First-principles data

| crystal | symmetry | functional | result |
|---|---|---|---|
| Mn2GaC | R3m | r2SCAN meta-GGA | net spin moment 0.00 Bohr magnetons per atom |
| ZrNI | R-3m | r2SCAN and r2SCAN+rVV10 | static k value 12.1 |